Computed values

Q: What does r2SCAN give for Rh2Si deposited on Si (110), with S segregated at the interface?
A: The interfacial energy per unit area (γ_int) is -0.05 J/m2.